Simulation summary

Crystal & Space group & Case & Functional & Remark & Result \\
\hline
Cs5SnBi2P & P21/c, #14 & - & HSE & - & theoretical band gap 0.91 eV \\
Zn3Al2S6 & R3, #146 & at a temperature of 600 K & r²SCAN & - & a-axis lattice thermal conductivity 5.2 W/m-K; b-direction phonon thermal conductivity kph 5.2 W/m-K; phonon thermal conductivity parallel to c 4.8 W/m-K \\
RbLuSe2 & R-3m, #166 & conduction electrons & r2SCAN+SOC & - & Seebeck coefficient at 900 K and a carrier concentration of 1e+18 cm⁻³ -672 μV/K; Seebeck coefficient at 900 K and a carrier concentration of 1e+19 cm⁻³ -474 μV/K; Seebeck coefficient at 900 K and a carrier concentration of 1e+20 cm⁻³ -279 μV/K; Seebeck coefficient at 900 K and a carrier concentration of 1e+21 cm⁻³ -112 μV/K \\
Pt5PdS12 & C2/m, #12 & +0.8% [100] uniaxial strain & TASK & - & theoretical band gap 1.03 eV \\
Cd2CoBr6 & P-31m & - & r2SCAN+U+rVV10 & - & conduction-band density-of-states effective mass 2.7 m₀; 300 K effective density of conduction-band states NC 1.1e+20 cm⁻³; energy offset of the next same-spin conduction band 0.66 eV; hole mass 4.4 m₀; hole DOS mass mdh 13 m₀; VB effective density of states at 300 K 1.2e+21 cm⁻³ \\
Pd2Zn3 & P-3m1, #164 & - & PET-OMat-S (machine-learned potential) & - & lowest optical phonon frequency at Γ (imaginary shown as negative) 98.24 cm⁻¹ \\
Mn5HgS2Te4 & P3m1, #156 & - & GGA-PBEsol & not the ground state & volume per atom 27.3 Å3/atom \\
BaMgAg2V2O8 & P-3, #147 & - & LDA & doubtful: it includes the strain energy of another functional's geometry & formation energy per atom -2.36 eV atom⁻¹ \\